Hf2Sn [Pnma], (101) surface by r²SCAN → E_surf 1.7 J/m²
InCrSbO6 [P42nm] by r2SCAN+U → u_rms of In along c at 298 K 0.054 Å, rms vibrational amplitude of indium in a direction perpendicular to c at 298 K 0.067 Å, u_rms of Cr along c at 298 K 0.051 Å, rms vibrational amplitude of chromium in a direction perpendicular to c at 298 K 0.059 Å, u_rms of Sb along c at 298 K 0.049 Å, rms vibrational amplitude of antimony in a direction perpendicular to c at 298 K 0.056 Å
AcZn2PN4 [I-42m] by r2SCAN shifted to the HSE06 gap → index of refraction at 589 nm for light polarized perpendicular to the c-axis 2.47, refractive index for 589 nm light polarised parallel to the c-axis 2.37
Fe7Sb10O18Br8 [P-1] by HSE → maximum absolute local magnetic moment on Fe (atomic-sphere integration) 3.44 Bohr magnetons
LuGG garnet, Mo dopant on a Ga site by the study of a defect in HSE06 (with r2SCAN's lattice and size correction) → donor level below the CBM (HSE06) 1.14 eV, deepest defect transition level measured from the nearer of the VBM and CBM (HSE06) 2.45 eV
ordered Ga0.5Al0.5P0.25As0.75 [Pmm2] by r²SCAN → a-axis lattice constant 3.975 Å, b 7.955 Å, c 5.610 Å, mass density 4.205 g/cc, mean nearest-neighbour (NN) spacing 2.413 Å, average bond length from As to its 4 closest atoms 2.449 Å
U4Tc7Ge6 [Im-3m] by r²SCAN → density of states at the Fermi level 0.50 per eV per atom
Zr4BN3 [Pm-3m] by r²SCAN → formation enthalpy -1.7 eV atom⁻¹
Ba6ZrS8 [Fm-3m], at T = 300 K by r2SCAN+rVV10 → median phonon MFP for thermal transport 81 nm, thermal-conductivity-weighted median phonon group velocity 2.1 km/s, median phonon lifetime (heat-carrying modes) 30 ps
Fd-3m ZrW2(100) on Pnma Sb2S3(100) by r2SCAN+rVV10 with HSE06 band edges (remark: this method failed a lab check: a barrier's change between two metals on one substrate) → Ec − EF at the interface 0.79 eV, EF − Ev at the interface 1.00 eV
ordered MnGa0.25Al0.75 [Pmmm] by r²SCAN → logarithmic volume derivative of the magnetic moment 0.93, bulk modulus B 98.2 GPa
TiVN2 [P4/mmm], (110) surface, ending in TiVN2 over TiVN2 by r²SCAN → workfunction 3.0 eV
(211) ordered AlAs0.5P0.5 surface [I-42d] by r²SCAN → E_surf 1.1 J/m²
Cs2ScGaTe4 [Fddd] by r2SCAN+rVV10 → ΔE_hull 66 meV per atom, crystal binding energy relative to isolated atoms 3.48 eV atom⁻¹, mass density 4.41 g/cc, formation energy per atom including spin-orbit coupling -1.120 eV atom⁻¹
LiBeP [P4/nmm], V on Li's site, in the growth that favours it most by r2SCAN with HSE06 band edges → E_f(q = +2, EF = E_VBM) 0.82 eV, E_f(q = +1, EF = E_VBM) 0.44 eV, E_f(q = 0, EF = E_VBM) 1.58 eV, E_f(q = -1, EF = E_VBM) 3.70 eV
Co2AuSn [P4/mmm] by r²SCAN (remark: doubtful: it relaxed to a cell whose proportions differ from the given one's by over 8%; without LO-TO splitting) → ω_max(Γ) 218 1/cm